Simulation summary

MgYScHfO6 (R3) / vdW-DF2 / mean atomic volume 12.9 Å³ per atom
RbGd(SeO4)2 (C2/m) / r²SCAN / formation energy -1.66 eV atom⁻¹
Cs4H2IBr (No. 10) / r2SCAN+rVV10 / NN Cs–H separation 3.20 Å / NN Cs–Br separation 3.61 Å / NN Cs–I separation 3.71 Å
NbTi3Hf4 (No. 25) / r²SCAN / imaginary dielectric function ε2 (interband only) at 0.5 eV 60 / imaginary dielectric function ε2 (interband only) at 0.75 eV 47 / imaginary dielectric function ε2 (interband only) at 1 eV 41 / imaginary dielectric function ε2 (interband only) at 1.25 eV 40 / imaginary dielectric function ε2 (interband only) at 1.5 eV 37 / imaginary dielectric function ε2 (interband only) at 2 eV 29
AlGa2N3 (No. 119), (110)-plane biaxial strain: -2.25% / GGA-PBEsol / frequency of the lowest Γ-point optical mode (negative values denote imaginary frequencies) 173.6 cm^-1 / average high-frequency dielectric constant 5.362 / n∞ (orientational average) 2.316
Sn3Ba2O8 (No. 12), 3d5/2 core orbital of tin / HSE / core-level-to-VBM binding energy difference 480.99 eV
L12 Pt3Co, +1.2% [110]/[001] shear strain / MEAM (force field) (remark: without LO-TO splitting) / top zone-centre optical mode 211 cm^-1
neptunium diboride (No. 191) / r²SCAN / neptunium 6d occupation number per atom 2.5 / DOS-weighted average of E − EF over occupied Np 6d states -3.36 eV / neptunium 5f occupation number per atom 3.9 / DOS-weighted average of E − EF over occupied Np 5f states -1.02 eV / boron 2p occupation number per atom 2.2 / DOS-weighted average of E − EF over occupied B 2p states -3.48 eV
Au6SrSi (No. 166) / r²SCAN / plasma frequency ωp 4.90 eV / root mean square (RMS) electron velocity on the Fermi surface 7.26 ×10⁵ m/s / product of electrical resistivity ρ and carrier mean free path λ 16.1 ×10⁻¹⁶ Ω m² / lowest free-carrier plasma energy 3.76 eV / highest plasma frequency ωp in any direction 5.38 eV / ρλ along the most favorable axis 14.2 ×10⁻¹⁶ Ω m²
RbFr2Sb (No. 194), (0001) face, 12.0-Å-thick slab / HISS (remark: doubtful: this k-mesh is coarse for a metal) / valence band maximum below the vacuum level 2.06 eV
Mn4Cs2Se3S (No. 38) / optB86b-vdW (remark: not the ground state) / density of electronic states g(E) within roughly 0.2 eV on either side of the Fermi level 0.623 states/eV per atom / spin polarisation in the vicinity of the Fermi level 12.40 % / maximum local spin moment 1.379 Bohr magnetons
diamond cubic Si (Fd-3m), S on Si's site next to interstitial N / HSE (remark: at or just beyond a band edge in HSE06) / (0/1-) charge transition level above the VBM 1.18 eV / (0/1-) charge transition level below the CBM -0.04 eV